r2SCAN meta-GGA run on trigonal Li₂Ca₆Sc₄O₁₁ in No. 164 finished: cell volume V (23 atoms) = 298.5 Å³, volume per atom = 12.98 Å³
DFT (PBEsol) run on cubic Rb₃Bi finished: cell volume V = 708.3 Å³, number of atoms in the cell = 16, volume per atom = 44.27 Å³
optB88-vdW run on hexagonal HfO in No. 189 finished: cell volume V = 74.99 Å³, number of atoms in the cell = 6
r2SCAN+U run on cubic CaMo₂O₄ in No. 227 finished: cell volume V (Z = 8) = 764.4 Å³
r2SCAN meta-GGA run on tetragonal Na₃RuH₇ in No. 136 finished: volume of the unit cell (44 atoms) = 470.8 Å³
r2SCAN+rVV10 run on monoclinic SrZrSbAsO₈ in No. 8 finished: unit cell volume (24 atoms) = 362.1 Å³, volume per atom = 15.09 Å³
r2SCAN+rVV10 run on monoclinic La₆PtS₅ in No. 12 finished: volume of the unit cell = 617.8 Å³, number of atoms in the cell = 24, volume per atom = 25.74 Å³
SevenNet-l3i5 (machine-learned potential) run on cubic Tl₂SnF₆ in No. 225 finished: unit cell volume = 704.2 Å³, number of atoms in the cell = 36
PET-OMat-S (machine-learned potential) run on wurtzite AlN in P63mc finished: unit-cell volume (Z = 2) = 42.53 Å³, volume per atom = 10.63 Å³
r2SCAN meta-GGA run on orthorhombic NaTa₂Si₄N₈ in No. 58 finished: cell volume (30 atoms) = 333.9 Å³, volume per atom = 11.13 Å³
DFT-LDA run on spinel Y2CdS4 in Fd-3m finished: conventional cell volume = 1344 Å³, number of formula units Z = 8
optB86b-vdW run on orthorhombic LuNi in No. 62 finished: cell volume = 146.0 Å³, number of formula units Z = 4